First-principles data

A neutral Ti vacancy (site 2 of 2) in Ti4Pd5Zn [P4/mmm] (40-atom cell) was studied in r2SCAN+SOC, where its mean density of states in a window of roughly ±0.4 eV centred on E_F equals 0.964 states/eV per atom.
Within PBEsol, orthorhombic TiMo₂Ga₉ [Fmmm, No. 69] (in the TiMo₂Al₉ lattice) is found to have a mean density of states in a window of roughly ±0.4 eV centred on E_F of 0.426 states/eV per atom.